Simulation summary

Ca3ZnO (calcium zinc oxide) (space group Pm-3m, No. 221); r²SCAN+rVV10; magnetic moment: 0.00 μB/formula unit